Calculated properties

Within PET-OMat-S (machine-learned potential), Li substituting for Zn in MgSc4ZnO8 (R3m) (1 in 4) is found to have a ΔE_sub of 0.06 eV.
Within DFT-r2SCAN, orthorhombic PbMg₂Zn₇SnTeO₁₆ (C222₁, #20) is found to have an average volume per atom of 11.5 A^3/atom.